Ba2 La1 Nb1 O6 (space group Fm3̄m) / r²SCAN / energy separation between the two highest valence bands: 0.00 eV
C2 Cs2 O6 Sr1 (space group R3̄m) / r²SCAN / energy separation between the two highest valence bands: 0.10 eV